When rhombohedral Y4Ni2ZnGa in R-3m, No. 166 is calculated with DFT-PBEsol, the unit-cell volume (hexagonal axes) is 486.4 Å³, the number of formula units Z is 3 and the volume per atom is 20.27 Å³. When orthorhombic Ti3ZrRu4 in Pmmm, No. 47 is calculated with hybrid DFT (HSE06), the volume of the conventional unit cell is 119.9 Å³, the number of atoms in the cell is 8 and the volume per atom is 14.99 Å³. We ran DFT (r2SCAN) on Cu6GaBi in Pmm2 and found that its cell volume V is 112.8 Å³ and its number of formula units Z is 1. When orthorhombic YGaAl2N4 in Pmm2, No. 25 is calculated with r²SCAN+D3(BJ)-ATM, the unit cell volume is 97.81 Å³ and the number of atoms in the cell is 8. When cubic K2ScPuO6 in Fm-3m, No. 225 is calculated with DFT (r2SCAN), the volume of the unit cell (Z = 4) is 557.2 Å³. We ran DFT (r2SCAN) on hexagonal FeCo3 in P-6m2, No. 187 and found that its volume of the conventional unit cell is 44.08 Å³, its number of atoms in the cell is 4 and its volume per atom is 11.02 Å³. We ran hybrid DFT (HSE06) on Ca2NiPdO6 in R3 and found that its unit cell volume (hexagonal axes, 30 atoms) is 354.1 Å³. When rhombohedral NiSn(BO3)2 in R-3, No. 148 is calculated with r²SCAN+U, the unit-cell volume (hexagonal axes) is 284.1 Å³ and the number of atoms in the cell is 30. We ran DFT (r2SCAN) on FePd6Au in Fm-3m and found that its conventional cell volume is 479.7 Å³ and its number of formula units Z is 4. We ran DFT-PBEsol on trigonal Cd2SeTe in P3m1, No. 156 and found that its unit cell volume is 124.7 Å³ and its number of formula units Z is 1. We ran PET-OMat-S (machine-learned potential) on tetragonal W2MoO9 in P4/mmm, No. 123 and found that its conventional cell volume is 170.5 Å³ and its number of atoms in the cell is 12. We ran r²SCAN+U on LiFeO2 in Pna21 and found that its volume of the conventional unit cell (16 atoms) is 176.6 Å³. We ran TM on tetragonal HfFeGa5 in P4/mmm, No. 123 and found that its unit cell volume (7 atoms) is 108.3 Å³. We ran OFR2 on hexagonal ZrAuGa in P-6m2, No. 187 and found that its volume of the unit cell (6 atoms) is 108.8 Å³ and its volume per atom is 18.13 Å³. We ran DFT (r2SCAN) on rhombohedral InGa2BP4 in R3m, No. 160 and found that its unit cell volume (hexagonal axes, Z = 3) is 465.7 Å³. When rhombohedral Ba2NF in R-3m, No. 166 is calculated with r²SCAN+D3(BJ), the cell volume (hexagonal axes, Z = 3) is 271.3 Å³ and the volume per atom is 22.61 Å³.